Computed values

| formula | symmetry | case | measured | functional | result |
|---|---|---|---|---|---|
| monoclinic Cu$_2$FeVO$_4$ | P2/m, monoclinic | - | - | r²SCAN+U | largest atom-resolved magnetic moment 3.96 Bohr magnetons; saturation magnetization 0.39 T; lowest energy among non-FM spin configurations, referenced to FM -31 meV per magnetic atom |
| tetragonal Pd$_2$PtCd | P4/mmm, tetragonal | - | - | DFT (r2SCAN) | density ρ 13.57 g/cm^3; energy relative to competing phases 24 meV atom⁻¹; E$_{coh}$ 4.01 eV atom⁻¹; density of states at the Fermi level 0.84 per eV per atom |
| rhombohedral CuIrO$_2$ | R$\bar{3}$m, rhombohedral | - | - | DFT (r2SCAN) | density ρ 9.78 g/cm^3; energy relative to competing phases 174 meV atom⁻¹; E$_{coh}$ 4.74 eV atom⁻¹ |
| anatase TiO2 | I41/amd | +4.5% biaxial strain in the (110) plane | - | DFT (PBEsol) | lattice strain perpendicular to the (110) planes -4.889 % |
| tetragonal AgBaSeF | P4/nmm, tetragonal | - | - | r²SCAN+rVV10 | density ρ 6.48 g/cm^3; energy relative to competing phases -64 meV atom⁻¹; E$_{coh}$ 4.55 eV atom⁻¹ |
| cubic PdAu | Pm$\bar{3}$m, cubic | - | - | DFT (r2SCAN) | net spin moment 0.00 Bohr magnetons per atom |
| orthorhombic Eu$_2$RhPt | Amm2, orthorhombic | - | - | DFT (r2SCAN) | density ρ 10.60 g/cm^3; energy relative to competing phases 94 meV atom⁻¹; E$_{coh}$ 4.56 eV atom⁻¹; density of states at the Fermi level 1.65 per eV per atom |
| tetragonal SiO$_2$ | I$\bar{4}$m2, tetragonal | - | SiO2 (phase not stated): formation enthalpy = -910.9 kJ/mol (298 K) | DFT (r2SCAN) | ΔH$_f$ -2.98 eV atom⁻¹ |
| monoclinic LiFeF$_5$ | C2/c, monoclinic | - | - | r²SCAN+U | density ρ 3.23 g/cm^3; energy relative to competing phases 12 meV atom⁻¹ |
| 2H-SnS2 | P-3m1 | sheet, 2 layers | - | SevenNet-0+D3(BJ) (machine-learned potential) | energy of cleavage 0.29 J/m² |
| Na2PdI4 | P21/m, No. 11 | without spin polarization | - | r²SCAN+rVV10 | ΔH$_f$ -0.86 eV atom⁻¹ |
| triclinic CoHfF$_6$ | P$\bar{1}$, triclinic | - | - | r²SCAN+U | largest atom-resolved magnetic moment 2.66 Bohr magnetons; saturation magnetization 0.30 T; lowest energy among non-FM spin configurations, referenced to FM 0.0 meV per magnetic atom |
| cubic CsNiCl$_3$ | Pm$\bar{3}$m, cubic | - | - | r²SCAN+U | density ρ 4.07 g/cm^3; energy relative to competing phases 91 meV atom⁻¹ |
| V5C3H2 | R-3m | - | - | DFT (r2SCAN) | average volume per atom 8.5 Å³/atom |
| tetragonal Sc$_2$InN$_3$ | I4/mmm, tetragonal | - | - | DFT (r2SCAN) | calculated smallest direct gap 0.964 eV |
| LiGdSi | P-62m | - | - | DFT (PBE) | density ρ 5.17 g/cm^3; energy relative to competing phases -49 meV atom⁻¹; E$_{coh}$ 3.87 eV atom⁻¹; density of states at the Fermi level 0.07 per eV per atom |